Simulation summary

formula; space group; system; method; result
SrCaSb4; P-1; -0.5% biaxial strain in the (001) plane; HISS; "energy relative to the unstrained structure 0.441 meV per atom; average in-plane stress (tensile positive) -0.423 GPa"
GeSi₂; No. 164; ε_biax = -2.4% in the (0001) plane; GFN1-xTB (tight binding); atomic volume 21.9 Å³/atom
CrBON; Pmc21; at 600 K; DFT (r2SCAN); "median mean free path (MFP) of heat-conducting phonons 7.9 nm; median group velocity of heat-carrying phonons 4.2 km s⁻¹; median relaxation time τ of the heat carriers 1.9 ps"
rubidium palladium hydride (Rb₂PdH₄); No. 136; -; hybrid DFT (HSE06); "high-frequency relative permittivity 2.63; RI 1.62; birefringence Δn 0.025; R (below E_g) 0.056; electronic polarizability α_e 12.4 Å³ per formula unit"